Calculations on GaIrLa2Ni [No. 129] with r²SCAN yield an electrons per atom (filled shells, La 5d) of 2.1, a band centre from the Fermi level (filled shells, La 5d) of -2.37 eV, an electrons per atom (filled shells, La 4f) of 0.2, a band centre from the Fermi level (filled shells, La 4f) of -1.90 eV, an electrons per atom (filled shells, Ni 3d) of 8.8 and a band centre from the Fermi level (filled shells, Ni 3d) of -1.89 eV.
Calculations on Cr2Se6Tl2U [No. 12] with r2SCAN+rVV10 yield an electrons per atom (filled shells, U 5f) of 2.9, a band centre from the valence band top (filled shells, U 5f) of -0.73 eV, an electrons per atom (filled shells, Se 4p) of 4.5 and a band centre from the valence band top (filled shells, Se 4p) of -2.95 eV.